Computed values

ZrNb7N8 (Pmmm); MACE-MPA-0 (machine-learned potential); volume of the unit cell (16 atoms): 179.7 Å³; volume per atom: 11.23 Å³
tetragonal MgZn2WAs4 (I-42m); PET-OMat-S (machine-learned potential); volume of the unit cell (16 atoms): 394.5 Å³
rhombohedral MnIrPt4Al2 (R-3m); PET-OMat-S (machine-learned potential); volume of the unit cell (hexagonal axes, Z = 3): 361.1 Å³; volume per atom: 15.05 Å³
hexagonal LaPtP (P63/mmc); HSE; volume of the unit cell: 125.8 Å³; number of formula units Z: 2
orthorhombic Ca3Pt3Ga (Cmcm); r²SCAN; volume of the unit cell: 612.6 Å³; number of formula units Z: 4; volume per atom: 21.88 Å³
monoclinic K2CoIrS4 (P2/m); r²SCAN+rVV10; volume of the unit cell: 153.4 Å³; number of atoms in the cell: 8
tetragonal TiCuAl2 (P4/mmm); PET-OMAD-S (machine-learned potential); volume of the unit cell: 57.35 Å³; number of formula units Z: 1
monoclinic PbCuPdF6 (C2); r²SCAN+U; volume of the unit cell: 284.6 Å³; number of formula units Z: 2; volume per atom: 15.81 Å³
spinel FeIn2S4; r²SCAN; volume of the unit cell (Z = 8): 1197 Å³
LaAlTa2O8 (P2); r²SCAN; volume of the unit cell (12 atoms): 145.5 Å³
CdZnSeTe (R3m); DFT-LDA; volume of the unit cell (hexagonal axes): 324.2 Å³; number of formula units Z: 3; volume per atom: 27.02 Å³
orthorhombic BeZnSnGeP4 (Aem2); GGA-PBEsol (remark: doubtful: it relaxed to a cell whose proportions differ from the given one's by over 8%); volume of the unit cell: 631.8 Å³; number of formula units Z: 4
tetragonal Ba24ThZr2RuO32 (P4/mmm); r²SCAN; volume of the unit cell: 1270 Å³; number of formula units Z: 1; volume per atom: 21.16 Å³
monoclinic Li2WO3(TeO3) (P21/c); HSE06+D3; volume of the unit cell (40 atoms): 465.2 Å³
rock-salt LiCl (Fm-3m); GGA-PBEsol; volume of the unit cell: 129.9 Å³; number of formula units Z: 4; volume per atom: 16.24 Å³
orthorhombic Li2SiO3 (Cmc21); HSE; volume of the unit cell (24 atoms): 235.4 Å³
TaPdCu (P-6m2); HSE; volume of the unit cell (Z = 1): 44.16 Å³
tetragonal Lu2FeGaC (P4/mmm); r²SCAN+rVV10; volume of the unit cell (5 atoms): 81.84 Å³; volume per atom: 16.37 Å³
hexagonal Nb3N2 (P63/mmc); r²SCAN; volume of the unit cell: 124.1 Å³; number of atoms in the cell: 10; volume per atom: 12.41 Å³
triclinic Fe4S3 (P-1); r²SCAN+rVV10; volume of the unit cell (Z = 2): 248.2 Å³
tetragonal NbW5Mo2 (P4/mmm); r²SCAN; volume of the unit cell: 256.8 Å³; number of atoms in the cell: 16
Cd2HgZnTe4 (P3m1); r²SCAN; volume of the unit cell: 269.1 Å³; number of formula units Z: 1; volume per atom: 33.64 Å³
tetragonal NbAu (P4/mmm); mBEEF; volume of the unit cell (2 atoms): 33.80 Å³; volume per atom: 16.90 Å³
SiGe3C (Imm2); r²SCAN; volume of the unit cell (Z = 4): 349.2 Å³
ScWN3 (P21/m); r²SCAN; volume of the unit cell: 136.1 Å³; number of formula units Z: 2
orthorhombic SrRh2B2 (Fddd); r²SCAN; volume of the unit cell (Z = 8): 603.6 Å³
hexagonal MoRu (P-6m2); vdW-DF-cx; volume of the unit cell: 28.94 Å³; number of atoms in the cell: 2
rhombohedral CsPb3Cu4Cl12 (R32); r²SCAN+U+rVV10; volume of the unit cell (hexagonal axes): 1846 Å³; number of formula units Z: 3; volume per atom: 30.76 Å³
monoclinic Ni4PdSe8 (C2/m); r²SCAN; volume of the unit cell (26 atoms): 490.4 Å³
rhombohedral AgGaO2 (R3m); DFT-LDA; volume of the unit cell (hexagonal axes): 154.7 Å³; number of atoms in the cell: 12
monoclinic PdRhTe (P21/m); r²SCAN; volume of the unit cell: 106.8 Å³; number of formula units Z: 2
hexagonal Li2RaBaH6 (P63/mmc); r²SCAN; volume of the unit cell: 268.0 Å³; number of atoms in the cell: 20